- AlTe2 (space group C2/m, No. 12): r2SCAN+rVV10 E above hull 99 meV atom⁻¹, cohesion energy 3.26 eV atom⁻¹, ρ_calc 5.12 g/cm^3, ΔH_f (incl. SOC) -0.338 eV atom⁻¹
- AgBi2NpO8 (space group P-1, No. 2): r²SCAN E above hull 85 meV atom⁻¹, cohesion energy 4.41 eV atom⁻¹, ρ_calc 8.27 g/cm^3, ΔH_f (incl. SOC) -1.480 eV atom⁻¹
- C16H30N2NiO10 (space group P-1, No. 2): r2SCAN+rVV10 E above hull 196 meV atom⁻¹, cohesion energy 4.43 eV atom⁻¹, ρ_calc 1.65 g/cm^3
- Na2MnI2Cl2 (space group C2/m): r2SCAN+U+rVV10 E above hull 42 meV atom⁻¹, ρ_calc 3.52 g/cm^3, ΔH_f (incl. SOC) -1.507 eV atom⁻¹
- BaAgZnF6 (space group C2, No. 5): r²SCAN E above hull 60 meV atom⁻¹, cohesion energy 3.95 eV atom⁻¹, ρ_calc 4.66 g/cm^3
- Cs2CO3 (space group P21/c): r²SCAN E above hull 0.0 meV atom⁻¹, cohesion energy 4.80 eV atom⁻¹, ρ_calc 4.26 g/cm^3; vs lab value: density = 4.24 g/cm³ (monoclinic, 298 K)
- TcH2Br6 (space group C2/c, No. 15): r2SCAN+rVV10 E above hull 15 meV atom⁻¹, cohesion energy 2.66 eV atom⁻¹, ρ_calc 4.11 g/cm^3
- RbMnAs (space group P4/nmm, No. 129): r2SCAN+rVV10 E above hull 0.0 meV atom⁻¹, cohesion energy 3.11 eV atom⁻¹, ρ_calc 4.58 g/cm^3
- RbSbCl4 (space group P21/c): r2SCAN+rVV10 E above hull 5 meV atom⁻¹, cohesion energy 3.01 eV atom⁻¹, ρ_calc 3.30 g/cm^3, ΔH_f (incl. SOC) -1.526 eV atom⁻¹
- Mn(OH)Br (space group P63mc, No. 186): r2SCAN+U+rVV10 E above hull 36 meV atom⁻¹, ρ_calc 4.30 g/cm^3
- CsSrHoCl6 (space group P312, No. 149): r2SCAN+rVV10 (remark: 4f levels left out) E above hull 63 meV atom⁻¹, ρ_calc 3.03 g/cm^3
- YBO2Se (space group Cmc21, No. 36): r²SCAN E above hull 0.0 meV atom⁻¹, cohesion energy 6.42 eV atom⁻¹, ρ_calc 3.60 g/cm^3
- C3H9Cl3MnN2O2 (space group Pca21, No. 29): r2SCAN+U+rVV10 E above hull 128 meV atom⁻¹, ρ_calc 1.86 g/cm^3
- monoclinic Sr2MnMoO6: r2SCAN+U E above hull 0.0 meV atom⁻¹, ρ_calc 5.46 g/cm^3; vs lab value: Sr2MnMoO6 ((NH4)3FeF6 type, Fm-3m): density = 5.516 g/cm³ (X-ray density)
- Rb2TlF3 (space group C2/m, No. 12): r²SCAN E above hull 18 meV atom⁻¹, cohesion energy 3.56 eV atom⁻¹, ρ_calc 5.42 g/cm^3, ΔH_f (incl. SOC) -2.493 eV atom⁻¹
- Na4SnGe2S6 (space group C2, No. 5): r²SCAN E above hull 8 meV atom⁻¹, cohesion energy 3.49 eV atom⁻¹, ρ_calc 3.01 g/cm^3, ΔH_f (incl. SOC) -0.947 eV atom⁻¹; vs lab value: Na4SnGe2S6 (monoclinic): density = 3.054 g/cm³ (calculated from X-ray cell)
- Cs3Sc3NpSe8 (space group R-3m, No. 166): r2SCAN+rVV10 E above hull 2 meV atom⁻¹, cohesion energy 4.60 eV atom⁻¹, ρ_calc 5.02 g/cm^3, ΔH_f (incl. SOC) -1.832 eV atom⁻¹
- K3RuO5 (space group P3121): r²SCAN E above hull 7 meV atom⁻¹, cohesion energy 4.00 eV atom⁻¹, ρ_calc 3.23 g/cm^3
- Na4VO4 (space group P-1, No. 2): r2SCAN+U E above hull 0.0 meV atom⁻¹, ρ_calc 2.81 g/cm^3
- Tl4ThTe4 (space group C2/m, No. 12): r2SCAN+rVV10 E above hull 11 meV atom⁻¹, cohesion energy 3.58 eV atom⁻¹, ρ_calc 7.93 g/cm^3, ΔH_f (incl. SOC) -0.670 eV atom⁻¹
- In7GeIrO8 (space group F-43m, No. 216): r²SCAN E above hull 0.0 meV atom⁻¹, cohesion energy 4.50 eV atom⁻¹, ρ_calc 7.57 g/cm^3, ΔH_f (incl. SOC) -1.527 eV atom⁻¹
- C12H13NO (space group P21, No. 4): r2SCAN+rVV10 E above hull 151 meV atom⁻¹, cohesion energy 4.95 eV atom⁻¹, ρ_calc 1.34 g/cm^3
- C3H3N7O3 (space group P-1): r2SCAN+rVV10 E above hull 579 meV atom⁻¹, cohesion energy 4.48 eV atom⁻¹, ρ_calc 1.84 g/cm^3
- NaPuCl6 (space group P-31m, No. 162): r2SCAN+rVV10 E above hull 102 meV atom⁻¹, cohesion energy 3.39 eV atom⁻¹, ρ_calc 3.33 g/cm^3, ΔH_f (incl. SOC) -1.854 eV atom⁻¹